At the r²SCAN level, B19 IrW shows a volume of the conventional unit cell (Z = 2) of 59.49 Å³. According to rVV10, Co2Au3In3 (P3m1) has a conventional cell volume of 172.7 Å³ and a number of formula units Z of 1. At the r²SCAN level, rhombohedral CTi6Zn (R-3, #148) shows a unit cell volume (hexagonal axes) of 372.7 Å³ and a number of formula units Z of 3. According to GGA-PBEsol, ZrCrTa2C4 (C2/m) (remark: doubtful: it relaxed to a cell whose proportions differ from the given one's by over 8%) has a volume of the conventional unit cell of 173.9 Å³ and a number of atoms in the cell of 16. According to SevenNet-l3i5 (machine-learned potential), RuPb2 (I4/mcm) has a cell volume of 271.4 Å³ and a number of atoms in the cell of 12. According to r²SCAN, tetragonal CsPSn (P4/nmm, #129) has a unit-cell volume of 250.2 Å³ and a number of atoms in the cell of 6. At the MACE-MPA-0 (machine-learned potential) level, CaSnZnCdO4 (Pm) shows a conventional cell volume (8 atoms) of 133.1 Å³. According to OFR2, cubic MoV2W (Fm-3m, #225) has a unit cell volume of 227.2 Å³, a number of formula units Z of 4 and a volume per atom of 14.20 Å³. At the r2SCAN+D4 level, rhombohedral zinc bromide (R-3m, #166) shows a cell volume (hexagonal axes) of 228.5 Å³, a number of atoms in the cell of 9 and a volume per atom of 25.39 Å³. According to GGA-PBE, trigonal CuS2Zn (P3m1, #156) has a volume of the unit cell (8 atoms) of 151.4 Å³. According to r²SCAN, orthorhombic yttrium borate (Cmcm, #63) has a volume of the conventional unit cell of 244.8 Å³, a number of formula units Z of 4 and a volume per atom of 12.24 Å³. According to r2SCAN+rVV10, orthorhombic BiCoLa4Sb (Amm2, #38) has a volume of the conventional unit cell of 416.8 Å³ and a number of formula units Z of 2. At the GGA-PBEsol level, tetragonal BeCaN4Si2 (I-4, #82) shows a unit cell volume of 164.1 Å³ and a number of atoms in the cell of 16. According to MACE-MPA-0 (machine-learned potential), CaPdAg4 (F-43m) has a cell volume V (24 atoms) of 484.2 Å³. At the PET-OMat-S (machine-learned potential) level, MnFe3Pt2Al6 (I4mm) shows a unit cell volume (Z = 2) of 307.4 Å³. According to GGA-PBEsol, cubic NiSbV (F-43m, #216) has a volume of the conventional unit cell of 196.8 Å³ and a number of atoms in the cell of 12. According to r2SCAN+rVV10, tetragonal HMgRh (I4/mmm, #139) has a volume of the unit cell (24 atoms) of 261.1 Å³. At the PBE+U level, tetragonal CdF9Na3Ni2 (P4/mmm, #123) shows a volume of the unit cell of 216.3 Å³ and a number of atoms in the cell of 15. At the r²SCAN level, HfTi2NbSi8 (Pm) shows a unit cell volume of 178.4 Å³, a number of atoms in the cell of 12 and a volume per atom of 14.86 Å³. At the LAK level, monoclinic Mg3P4Sr2Zn (Pm, #6) shows a cell volume V of 227.6 Å³, a number of formula units Z of 1 and a volume per atom of 22.76 Å³. At the MACE-MPA-0 (machine-learned potential) level, SnSiGe2 (R3m) shows a volume of the unit cell (hexagonal axes) of 303.2 Å³, a number of formula units Z of 3 and a volume per atom of 25.26 Å³. According to PBE+D3, monoclinic sodium hexatitanate (C2/m, #12) has a volume of the conventional unit cell (42 atoms) of 512.4 Å³. According to LDA, Ag2HgBr2I2 (P1) has a cell volume V (7 atoms) of 218.2 Å³ and a volume per atom of 31.17 Å³. According to GGA-PBEsol, RbCaVCl6 (P312) has a unit cell volume of 272.1 Å³, a number of formula units Z of 1 and a volume per atom of 30.23 Å³.